Calculated properties

orthorhombic Y3Ni2Sn2 (No. 71) | r2SCAN meta-GGA | distance to the convex hull 78 meV atom⁻¹ | atomization energy per atom 4.65 eV atom⁻¹ | N(EF) 0.46 per eV per atom | Sommerfeld constant without mass enhancement 7.63 mJ/(mol K²) | mass per unit volume 6.31 g cm⁻³ | formation energy with SOC -0.624 eV atom⁻¹
tetragonal LaCo2SiP (No. 107) | r2SCAN meta-GGA | distance to the convex hull 83 meV atom⁻¹ | atomization energy per atom 5.13 eV atom⁻¹ | N(EF) 0.49 per eV per atom | Sommerfeld constant without mass enhancement 5.80 mJ/(mol K²) | mass per unit volume 6.65 g cm⁻³
kesterite Ag2ZnGeS4 | r2SCAN meta-GGA | heat capacity Cv at 50 K 66.4 J/(mol K) | heat capacity Cv at 100 K 115.2 J/(mol K) | heat capacity Cv at 200 K 164.8 J/(mol K) | heat capacity Cv at 298 K 182.4 J/(mol K) | heat capacity Cv at 600 K 195.2 J/(mol K) | heat capacity Cv at 1000 K 197.6 J/(mol K)
monoclinic HfO2 (hafnia) (No. 12) | PET-OMAD-S (machine-learned potential) | wavenumber of the lowest-lying optical phonon at the Brillouin zone centre (negative if imaginary) 74.89 cm^-1 | orientation-averaged linear thermal expansion coefficient αL(300 K) 1.477 ppm/°C | Grüneisen parameter at 300 K 0.350 | molar heat capacity at constant pressure and 300 K 58.23 J/(mol K) | entropy (298.15 K) 63.81 J/(mol K); vs lab value: HfO2 (monoclinic, P21/c): linear thermal expansion coefficient 6.5 10⁻⁶/K (273 to 673 K); HfO2 (phase not stated): heat capacity 60.3 J/(mol K) (298 K), standard entropy 59.3 J/(mol K) (298 K)
YZr3Ru4 (R-3m) | r2SCAN meta-GGA | distance to the convex hull 15 meV atom⁻¹ | atomization energy per atom 6.43 eV atom⁻¹ | N(EF) 0.26 per eV per atom | Sommerfeld constant without mass enhancement 4.96 mJ/(mol K²) | mass per unit volume 8.91 g cm⁻³
BaAuAs (P63/mmc) | r2SCAN+rVV10 | lattice vibrational entropy at 50 K 26.1 J/(mol K) | lattice vibrational entropy at 100 K 63.0 J/(mol K) | lattice vibrational entropy at 200 K 109.8 J/(mol K) | lattice vibrational entropy at 298 K 138.9 J/(mol K) | lattice vibrational entropy at 600 K 190.5 J/(mol K) | lattice vibrational entropy at 1000 K 228.6 J/(mol K)
monoclinic MgAu2In (No. 10) | r2SCAN meta-GGA | distance to the convex hull 51 meV atom⁻¹ | atomization energy per atom 3.14 eV atom⁻¹ | N(EF) 0.30 per eV per atom | Sommerfeld constant without mass enhancement 2.84 mJ/(mol K²) | mass per unit volume 11.75 g cm⁻³ | formation energy with SOC -0.398 eV atom⁻¹
tetragonal FeNiPt2 (No. 123) | r2SCAN meta-GGA | distance to the convex hull 71 meV atom⁻¹ | atomization energy per atom 5.40 eV atom⁻¹ | N(EF) 0.98 per eV per atom | Sommerfeld constant without mass enhancement 9.20 mJ/(mol K²) | mass per unit volume 15.51 g cm⁻³ | formation energy with SOC -0.223 eV atom⁻¹; vs lab value: density 15.39 g/cm³ (ferronickelplatinum)